compound	space group	theory	remark	result
Zr2TiS6	C2/m	r2SCAN+rVV10	-	mean on-site force constant Φ<sub>ii</sub> of Zr 178 N/m; mean on-site force constant Φ<sub>ii</sub> of Ti 128 N/m; mean on-site force constant Φ<sub>ii</sub> of S 129 N/m
In<sub>2</sub>CuPSe<sub>2</sub>	I-4m2	r2SCAN + spin-orbit coupling	The undoped crystal's own electrons and holes change the coefficient by 10 μV/K or more up to 10¹⁸ per cm³ at 300 K, up to 10¹⁹ at 600 K and up to 10²⁰ at 900 K, and the second set's often at heavier doping and lower temperature too. Those values, of which some even have their sign reversed, hang on the gap, and on giving electrons and holes the same relaxation time. r2SCAN usually makes a gap too narrow	intrinsic Seebeck coefficient at 900 K with DOS scattering -50 μV/K